First-principles data

Ge3SeTe2 (space group No. 59) was studied in DFT-HSE06, where its cell volume (12 atoms) equals 310.4 Å³.

PtNiSi2 (space group No. 26) was studied in PET-OMat-S (machine-learned potential), where its cell volume (Z = 2) equals 109.6 Å³ and its volume per atom equals 13.70 Å³.

HfSSe (space group No. 156) was studied in PBE+D3(BJ), where its cell volume (3 atoms) equals 68.56 Å³.

Within DFT-PBEsol, K2Ni4TeSe3 (space group No. 38) is found to have a cell volume (20 atoms) of 404.0 Å³ and a volume per atom of 20.20 Å³.

Within DFT-PBE, MgCd3S4 (space group P3m1) is found to have a cell volume (8 atoms) of 202.7 Å³.

In2GaAlO6 (space group R3) was studied in MACE-MPA-0 (machine-learned potential), where its cell volume (hexagonal axes) equals 335.5 Å³, its number of formula units Z equals 3 and its volume per atom equals 11.18 Å³.

YMoN3 (space group No. 40) was studied in DFT (LDA), where its cell volume (20 atoms) equals 277.7 Å³.

Within DFT-PBEsol, potassium nickel trifluoride (space group No. 140) (remark: not the ground state) is found to have a cell volume of 256.3 Å³ and a number of formula units Z of 4.

magnesium indium selenide (space group No. 2) was studied in r2SCAN+rVV10, where its cell volume (Z = 4) equals 763.0 Å³ and its volume per atom equals 27.25 Å³.

Na2SiP2 (space group No. 72) was studied in MACE-MPA-0 (machine-learned potential), where its cell volume equals 441.1 Å³ and its number of atoms in the cell equals 20.

Within DFT-r2SCAN, Al7PAs4Sb2 (space group No. 160) is found to have a cell volume (hexagonal axes, Z = 3) of 1021 Å³ and a volume per atom of 24.31 Å³.

Within DFT-HSE06, Ba2PdO3 (space group No. 71) is found to have a cell volume (12 atoms) of 208.4 Å³.

Within r2SCAN+rVV10, In2GeTe (space group No. 122) is found to have a cell volume (Z = 4) of 515.4 Å³.

BeMgCd2Se4 (space group No. 111) was studied in DFT-r2SCAN, where its cell volume (Z = 1) equals 199.0 Å³.

Ag2RhO2F (space group No. 164) was studied in SOGGA11, where its cell volume (Z = 1) equals 81.14 Å³.

NaLiV2O6 (space group No. 15) was studied in DFT-PBE, where its cell volume equals 571.6 Å³ and its number of atoms in the cell equals 40.